Computed values

We ran r²SCAN on monoclinic LaMgPt (space group P2<sub>1</sub>/m) and found that its La 5d projected DOS at the Fermi level (states/eV per La atom) is 1.08, its La 4f projected DOS at the Fermi level (states/eV per La atom) is 0.13 and its Pt 5d projected DOS at the Fermi level (states/eV per Pt atom) is 0.14.
When monoclinic NbFePt<sub>4</sub> (space group C2/m) is calculated with r²SCAN, the Nb 4d projected DOS at the Fermi level (states/eV per Nb atom) is 0.73, the Fe 3d projected DOS at the Fermi level (states/eV per Fe atom) is 0.75 and the Pt 5d projected DOS at the Fermi level (states/eV per Pt atom) is 0.31.
We ran r²SCAN on orthorhombic PdPt<sub>3</sub>In (space group Pnma) and found that its Pd 4d projected DOS at the Fermi level (states/eV per Pd atom) is 0.94, its Pt 5d projected DOS at the Fermi level (states/eV per Pt atom) is 0.92, its In 5s projected DOS at the Fermi level (states/eV per In atom) is 0.15 and its In 5p projected DOS at the Fermi level (states/eV per In atom) is 0.14.
When tetragonal SrTiNi<sub>2</sub> (space group P4/mmm) is calculated with r²SCAN, the Sr 4d projected DOS at the Fermi level (states/eV per Sr atom) is 0.45, the Ti 3d projected DOS at the Fermi level (states/eV per Ti atom) is 1.06 and the Ni 3d projected DOS at the Fermi level (states/eV per Ni atom) is 0.36.
When orthorhombic NpGa<sub>4</sub> (space group Imma) is calculated with r²SCAN, the Np 6d projected DOS at the Fermi level (states/eV per Np atom) is 0.26, the Np 5f projected DOS at the Fermi level (states/eV per Np atom) is 0.39, the Ga 4s projected DOS at the Fermi level (states/eV per Ga atom) is 0.040 and the Ga 4p projected DOS at the Fermi level (states/eV per Ga atom) is 0.14.
We ran r²SCAN on monoclinic La<sub>5</sub>Cu<sub>2</sub>Zn<sub>5</sub> (space group C2/m) and found that its La 5d projected DOS at the Fermi level (states/eV per La atom) is 1.45, its La 4f projected DOS at the Fermi level (states/eV per La atom) is 0.16, its Cu 3d projected DOS at the Fermi level (states/eV per Cu atom) is 0.10 and its Zn 3d projected DOS at the Fermi level (states/eV per Zn atom) is 0.012.
We ran r²SCAN on tetragonal BaGa<sub>4</sub>Al<sub>3</sub> (space group P4/mmm) and found that its Ba 5d projected DOS at the Fermi level (states/eV per Ba atom) is 0.18, its Ga 4s projected DOS at the Fermi level (states/eV per Ga atom) is 0.065, its Ga 4p projected DOS at the Fermi level (states/eV per Ga atom) is 0.21 and its Al 3p projected DOS at the Fermi level (states/eV per Al atom) is 0.18.
We ran r²SCAN on tetragonal MgAu<sub>5</sub>Te (space group P4/mmm) and found that its Au 5d projected DOS at the Fermi level (states/eV per Au atom) is 0.11, its Te 5s projected DOS at the Fermi level (states/eV per Te atom) is 0.012 and its Te 5p projected DOS at the Fermi level (states/eV per Te atom) is 0.97.
We ran r²SCAN on monoclinic La<sub>3</sub>Ru<sub>2</sub>Ge<sub>4</sub> (space group C2/m) and found that its La 5d projected DOS at the Fermi level (states/eV per La atom) is 0.55, its La 4f projected DOS at the Fermi level (states/eV per La atom) is 0.082, its Ru 4d projected DOS at the Fermi level (states/eV per Ru atom) is 0.77, its Ge 4s projected DOS at the Fermi level (states/eV per Ge atom) is 0.032 and its Ge 4p projected DOS at the Fermi level (states/eV per Ge atom) is 0.27.
When Hf6AuAs2 (space group P-62m) is calculated with r²SCAN, the Hf 5d projected DOS at the Fermi level (states/eV per Hf atom) is 0.64, the Au 5d projected DOS at the Fermi level (states/eV per Au atom) is 0.13, the As 4s projected DOS at the Fermi level (states/eV per As atom) is 0.009 and the As 4p projected DOS at the Fermi level (states/eV per As atom) is 0.073.
We ran r²SCAN on orthorhombic Sc<sub>5</sub>Rh<sub>6</sub>In (space group Immm) and found that its Sc 3d projected DOS at the Fermi level (states/eV per Sc atom) is 0.19, its Rh 4d projected DOS at the Fermi level (states/eV per Rh atom) is 0.14, its In 5s projected DOS at the Fermi level (states/eV per In atom) is 0.021 and its In 5p projected DOS at the Fermi level (states/eV per In atom) is 0.27.
When La2Pd4Ge3Bi (space group P-4m2) is calculated with r²SCAN, the Bi 6p projected DOS at the Fermi level (states/eV per Bi atom) is 0.32.
We ran r²SCAN on UIrSi3 (space group I4mm) and found that its U 6d projected DOS at the Fermi level (states/eV per U atom) is 0.25, its U 5f projected DOS at the Fermi level (states/eV per U atom) is 0.81, its Ir 5d projected DOS at the Fermi level (states/eV per Ir atom) is 0.20 and its Si 3p projected DOS at the Fermi level (states/eV per Si atom) is 0.12.
We ran r²SCAN on trigonal Nb<sub>3</sub>CrGa<sub>2</sub>C<sub>2</sub> (space group P3m1) and found that its Nb 4d projected DOS at the Fermi level (states/eV per Nb atom) is 0.71, its Cr 3d projected DOS at the Fermi level (states/eV per Cr atom) is 0.62, its Ga 4s projected DOS at the Fermi level (states/eV per Ga atom) is 0.008, its Ga 4p projected DOS at the Fermi level (states/eV per Ga atom) is 0.11 and its C 2p projected DOS at the Fermi level (states/eV per C atom) is 0.060.
When orthorhombic Sc<sub>3</sub>Zn<sub>2</sub>Si<sub>3</sub> (space group Cmcm) is calculated with r²SCAN, the Sc 3d projected DOS at the Fermi level (states/eV per Sc atom) is 0.88, the Zn 3d projected DOS at the Fermi level (states/eV per Zn atom) is 0.018 and the Si 3p projected DOS at the Fermi level (states/eV per Si atom) is 0.19.
When Ti2Co2RhIrSi2 (space group P-4m2) is calculated with r²SCAN, the Ti 3d projected DOS at the Fermi level (states/eV per Ti atom) is 0.061, the Co 3d projected DOS at the Fermi level (states/eV per Co atom) is 0.016, the Rh 4d projected DOS at the Fermi level (states/eV per Rh atom) is 0.037, the Ir 5d projected DOS at the Fermi level (states/eV per Ir atom) is 0.021 and the Si 3p projected DOS at the Fermi level (states/eV per Si atom) is 0.012.